First-principles data

According to r2SCAN+rVV10, Ni(001) on a K-terminated KMgF3(001) substrate (remark: this method failed a lab check: a work of adhesion's change between two substrates) has a work of separation of 0.34 J m-2, an effective work of adhesion min(W_sep, 2γ_metal) of 0.34 J m-2 and a contact angle θ of 152 deg.
According to r²SCAN, TiTa2Nb (space group P4/mmm) has a Ti spin moment magnitude (with SOC) of 0.49 Bohr magnetons.
At the GGA-PBEsol level, Sr8SnPbO12 (space group R-3) shows a strong-absorption onset (α = 10 μm⁻¹) of 3.119 eV, a reflectance R at λ = 589 nm of 14.42 %, a 589 nm refractive index of 2.225, an absorption index k at 589 nm of 0.000, a 193 nm refractive index of 2.311 and an absorption index k at 193 nm of 0.776.
According to r2SCAN with HSE06 band edges, a missing O atom (V_O) in cubic scandium sesquioxide (space group Ia-3) (growth conditions giving the lowest defect formation energy) has a midgap formation energy of -1.12 eV.
According to r²SCAN, HfMo2Al2 (space group P4/mbm) has an average Bader volume of Hf of 15.1 Å^3, an average Bader volume of Mo of 22.8 Å^3 and an average Bader volume of Al of 10.2 Å^3.
According to CHGNet 0.3.0 (machine-learned potential), InGaAsSb (space group P4/mmm) (at 1 GPa) has a volume per atom of 24 Å³/atom.
According to GGA-PBEsol, ordered Ba0.5Sr0.5O2 (space group Cmmm) (biaxial ε∥ = -1%, (100) plane) (remark: without LO-TO splitting) has an ω_max(Γ) of 939 cm⁻¹.
According to r2SCAN+rVV10, K3Nd2AcTe6 (space group C2/m) has a density-of-states mass of conduction electrons of 1.2 mₑ, an effective density of states for electrons at T = 300 K of 3.2e+19 cm⁻³, an energy of the next conduction band above the lowest one of 0.26 eV, a hole effective mass mh* of 0.67 mₑ, a mdh* of 1.1 mₑ and a 300 K effective density of valence-band states NV of 3.1e+19 cm⁻³.
According to TASK, InGaAl5Sb6As (space group P1) has a calculated min. direct gap minus Eg (TASK mGGA) of 0.29 eV.
At the r2SCAN+D3(BJ) level, titanium(IV) telluride (TiTe2) (space group P6_3mc) (biaxial ε∥ = +4.5%, (0001) plane) shows a lowest optical-branch frequency at the BZ center (negative for an imaginary mode) of 19.54 cm⁻¹.
According to r2SCAN+rVV10, TlBiSeCl2 (space group Cmcm) has a me* of 0.16 mₑ.
According to r²SCAN, Li3Tl2RhO6 (space group C2/m) has an energy above the ground-state hull of 13 meV atom⁻¹, an E_coh per atom of 3.95 eV/atom, a mass density of 7.67 g cm⁻³ and a formation energy per atom including spin-orbit coupling of -1.316 eV/atom.